Computed values

| crystal | space group | system | theory | remark | result |
|---|---|---|---|---|---|
| Mn3ZrS5 | C2/m | - | r2SCAN+rVV10 | - | density 4.32 g/cm³; energy above competing phases 13 meV/atom; cohesive energy 4.85 eV/atom |
| tetragonal SrLaMg2 | P4/mmm | - | r2SCAN meta-GGA | - | volume 34 Å³/atom |
| perovskite CaNbO3 | - | - | r2SCAN meta-GGA | - | bulk modulus 179 GPa |
| hexagonal CaCuSb | P63/mmc | substitutional O on the Sb site, at the allowed chemical potentials that minimize its formation energy | r2SCAN with HSE06 band edges | - | formation energy with Fermi level in mid gap 2.49 eV |
| rhombohedral Bi2Sn3Te2S4 | R-3m | electrons in the conduction band | HSE06 with spin–orbit coupling | - | Seebeck coefficient at 600 K (doping 1e+19 per cm³) -112 μV/K; Seebeck coefficient at 600 K (doping 1e+20 per cm³) -84 μV/K |
| HgZnTe2 | Cm | electrons | r2SCAN with spin–orbit coupling | The undoped crystal's own electrons and holes change the coefficient by 10 μV/K or more up to 10¹⁸ per cm³ at 900 K, and the second set's often at heavier doping and lower temperature too. Those values hang on the gap, and on giving electrons and holes the same relaxation time. r2SCAN usually makes a gap too narrow. HSE06 gives these bands a gap of 0.72 eV | Seebeck coefficient at 300 K (doping 1e+18 per cm³) -121 μV/K; Seebeck coefficient at 300 K (doping 1e+19 per cm³) -42 μV/K |
| C15 PrPt2(111)/tetragonal TaO2(100) | - | - | r2SCAN+rVV10 | - | work of separation 2.45 J/m²; shortest distance across 2.33 Å; contact potential -0.834 eV |
| orthorhombic Sr2Mn2O4Se | Pnma | - | r2SCAN meta-GGA | - | vibrational free energy (50 K) 54 meV/atom; vibrational free energy (100 K) 52 meV/atom; vibrational free energy (200 K) 38 meV/atom; vibrational free energy (298 K) 17 meV/atom; vibrational free energy (600 K) -88 meV/atom; vibrational free energy (1000 K) -284 meV/atom |
| tetragonal MnNi5P | P4/mmm | - | TASK | - | density of states within about 0.2 eV of the Fermi level 0.489 states/eV per atom; spin polarisation near the Fermi level 5.04 %; largest spin moment on one atom 3.910 μB |
| Sr0.7Al0.3O1.15 gate dielectric on 4H-SiC | - | - | r2SCAN with hybrid band edges | a learned potential made the glass | hole barrier 1.852 eV |
| orthorhombic Ag2Nb3TeS6 | Amm2 | - | r2SCAN meta-GGA | - | resistivity times mean free path along worst axis 51.5 ×10⁻¹⁶ Ω m² |
| rhombohedral FeScIn2O6 | R3 | temp. 600 K | r2SCAN+U | - | lattice thermal conductivity 5.3 W/(m K); isotopically pure lattice thermal conductivity 5.3 W/(m K); lattice thermal conductivity in 100 nm grains 3.7 W/(m K); lattice thermal diffusivity 1.6 mm²/s; isochoric heat capacity 3.28 MJ/(m³ K); heat capacity weighted anharmonic linewidth percent of frequency 4.2 |
| FeCoAl | P3m1 | - | r2SCAN+DMFT at 600 K with a fixed double counting | - | magnetic ions' share of the states at the poorer edge of the gap by DMFT, taken as 0 if there is no gap or a wide band sets it 0.00 %; mean lasting moment of the Fe atoms by DMFT 1.45 μB |
| NaVSi2O6 pyroxene | - | - | HSE06 hybrid DFT | - | isotropic shear modulus 70.2 GPa; isotropic Young's modulus 176 GPa; isotropic Poisson's ratio 0.257; elastic constant C11 222 GPa; elastic constant C12 88.4 GPa; elastic constant C13 54.9 GPa |
| rhombohedral Rb4LiPa3S8 | R-3m | - | r2SCAN+rVV10 | - | states at the Fermi level 0.39 per eV per atom |
| V3W2Ru | P4/mmm | - | r2SCAN meta-GGA | - | colour CIELAB (L*) 82; colour CIELAB (a*) -1; colour CIELAB (b*) 2; colour CIELAB (C*) 2 |